[perturbation theory (r2SCAN)] Na2AuP in Cmcm, no. 63, temperature: 600, bands: hse06, carriers: electrons, doping: 19: electronic permittivity, as AMSET was given it = 11.3
[perturbation theory (r2SCAN)] Ir2HgZnIn4 in P4_2/m, no. 84, temperature: 600, bands: hse06, carriers: holes, doping: 19: electronic permittivity, as AMSET was given it = 20.5